Simulation summary

Ti2GeO6 (space group P42/mnm) by r2SCAN -> unit cell volume (18 atoms) 181.1 Å³
BiIn3O6 (space group R3) by PET-OMAD-S (machine-learned potential) -> volume of the conventional unit cell (hexagonal axes, 30 atoms) 407.4 Å³
In2Ga4Te3SSe2 (space group Cm) by PET-OMat-S+D3(BJ) (machine-learned potential) -> volume of the unit cell 685.3 Å³, number of atoms in the cell 24
RbLiMn2As2 (space group P4/nmm) by r2SCAN -> cell volume 269.3 Å³, number of formula units Z 2
SrSnF6 (space group R-3m) by r2SCAN -> unit cell volume (hexagonal axes, Z = 3) 330.0 Å³, volume per atom 13.75 Å³
LaCo4B4 (space group P42/n) by r²SCAN+rVV10 -> volume of the conventional unit cell (18 atoms) 188.0 Å³
thortveitite-type Sc2Ge2O7 (space group C2/m) by HSE06 -> conventional cell volume (22 atoms) 274.0 Å³, volume per atom 12.45 Å³
orthorhombic GeS by rVV10 -> volume of the unit cell 177.2 Å³, number of atoms in the cell 8, volume per atom 22.16 Å³
FeCu2Al4 (space group I4/mmm) by PET-OMAD-S (machine-learned potential) -> cell volume 191.6 Å³, number of formula units Z 2, volume per atom 13.68 Å³
Zn7Cu (space group Fmmm) by r²SCAN+rVV10 -> unit cell volume (Z = 4) 433.7 Å³, volume per atom 13.55 Å³
Re2GaAlSi2 (space group P4mm) by HSEsol -> unit-cell volume 79.50 Å³, number of atoms in the cell 6
Ag2FeSnS4 (space group Pm) by r²SCAN+rVV10 -> cell volume V (16 atoms) 351.4 Å³, volume per atom 21.96 Å³
Nb2Co (space group I4/mcm) by BEEF-vdW -> volume of the unit cell (12 atoms) 187.8 Å³
24R-SiC by PET-MAD-S 1.6 (machine-learned potential) -> cell volume (hexagonal axes) 496.8 Å³, number of formula units Z 24, volume per atom 10.35 Å³
YScB2N4 (space group P4/mmm) by PBEsol -> unit cell volume 85.31 Å³, number of atoms in the cell 8, volume per atom 10.66 Å³
LiLaAg2 (space group R-3m) by PET-OMAD-S (machine-learned potential) -> unit cell volume (hexagonal axes) 275.6 Å³, number of atoms in the cell 12
La3RuAg (space group Pnma) by r2SCAN -> cell volume V (20 atoms) 593.6 Å³
Cs2AgCoCl6 (space group Fm-3m) by r²SCAN+rVV10 -> unit-cell volume 989.6 Å³, number of formula units Z 4
Na2La2SbCl5 (space group I4/mmm) by SevenNet-l3i5+D3(BJ) (machine-learned potential) -> conventional cell volume 659.0 Å³, number of formula units Z 2, volume per atom 32.95 Å³
rock salt CsF by PET-OMAD-S (machine-learned potential) -> conventional cell volume (8 atoms) 210.2 Å³, volume per atom 26.28 Å³
NaCl-type SnSb by PBEsol+D3(BJ) -> unit cell volume 215.8 Å³, number of formula units Z 4
CaCl2 (space group Pbcn) by r2SCAN -> volume of the unit cell (12 atoms) 333.4 Å³
AlBN2 (space group Cm) by rev-vdW-DF2 -> conventional cell volume (Z = 6) 243.4 Å³
RbCd4P2As (space group R-3m) by rev-vdW-DF2 -> cell volume V (hexagonal axes) 636.1 Å³, number of atoms in the cell 24, volume per atom 26.50 Å³
InGa2P3 (space group Imm2) by AM05 -> cell volume 265.8 Å³, number of formula units Z 2
Mn13Si3 (space group P4mm) by r2SCAN -> conventional cell volume 200.6 Å³, number of atoms in the cell 16
Ga4Al2PBi4Sb (space group P1) by PET-OMat-S (machine-learned potential) -> volume of the conventional unit cell 367.5 Å³, number of formula units Z 1, volume per atom 30.62 Å³
Sc2SnN (space group P63/mmc) by PBEsol -> conventional cell volume 132.2 Å³, number of formula units Z 2, volume per atom 16.52 Å³
Cd2HgZnS4 (space group Cm) by r2SCAN -> cell volume (32 atoms) 768.5 Å³, volume per atom 24.02 Å³
Zr2SnHfO8 (space group I-42m) by MACE-MPA-0 (machine-learned potential) -> unit-cell volume (Z = 2) 280.7 Å³
Ta2Te3 (space group C2/m) by r²SCAN+D4 -> unit-cell volume 536.6 Å³, number of atoms in the cell 20, volume per atom 26.83 Å³
BaPbTa2O6 (space group P4/mmm) by mBEEF -> cell volume V 134.8 Å³, number of atoms in the cell 10